DFT results

Calculations on Y₃IrAl₃Sn₂ [P6̄2m] with DFT-r2SCAN yield an Im ε_inter at ħω = 0.5 eV of 12, an Im ε_inter at ħω = 0.75 eV of 7.6, an Im ε_inter at ħω = 1 eV of 11, an Im ε_inter at ħω = 1.25 eV of 13, an Im ε_inter at ħω = 1.5 eV of 15 and an Im ε_inter at ħω = 2 eV of 18.

With DFT-r2SCAN, we obtain for Co₂AuTe₄ [Fd3̄m] an Im ε_inter at ħω = 0.5 eV of 1.2, an Im ε_inter at ħω = 0.75 eV of 23, an Im ε_inter at ħω = 1 eV of 28, an Im ε_inter at ħω = 1.25 eV of 17, an Im ε_inter at ħω = 1.5 eV of 17 and an Im ε_inter at ħω = 2 eV of 15.